DFT results

According to r2SCAN meta-GGA, orthorhombic Zr4ON3 (Cmmm, no. 65) has a first peak position above the first inflection point of 2.3 eV.